First-principles data

| formula | symmetry | system | method | remark | result |
|---|---|---|---|---|---|
| LiWO3 | C2/m | - | r²SCAN+U | - | hole effective mass at 7° from [101] 1.5 m0; hole mass along the b-axis 1.9 m0; hole effective mass at 3° from [10−1] 8.3 m0 |
| CaIn7 | Fm-3m | - | r2SCAN | - | CIELAB lightness L* 95; a* value 1; CIELAB yellow-blue coordinate b* 1; CIE 1976 a,b chroma 1 |
| P21/m Ta2Se3(10-1) on P213 RuGe(110) | - | - | r²SCAN+rVV10 with HSE06 band edges | this method failed a lab check: a barrier's change between two metals on one substrate | Schottky barrier to the conduction band 0.370 eV; Schottky barrier to the valence band 0.180 eV |
| Gd3WO6(BO3) | P63 | at 600 K | r2SCAN | - | a-axis lattice thermal conductivity of a single 100 nm grain 1.4 W/mK; lattice thermal conductivity κL of an individual 100 nm crystallite along the b axis 1.4 W/mK; κL along c in a single 100 nm grain 1.7 W/mK |
| Y6Si2C | P21/c, monoclinic | - | r2SCAN | - | saturation magnetization 0.17 T; spin polarisation P(EF) -27 % |
| SnSrTeO6 | P312, trigonal | vacant Sr site | HSE06 | - | charge-state transition level (2−/1+) referenced to the VBM 1.49 eV; charge-state transition level (2−/1+) under the CBM 3.11 eV |
| SrCaTi2O6 | Pmc21 | - | r2SCAN | - | second-order elastic constant C44 57.5 GPa; second-order elastic constant C55 109 GPa; second-order elastic constant C66 112 GPa |
| WTa2Zr | P4/mmm, tetragonal | - | r2SCAN | - | DOS at the Fermi level (SOC included) 1.22 per eV per atom; spin-orbit-corrected cohesive energy E_coh 6.99 eV atom⁻¹ |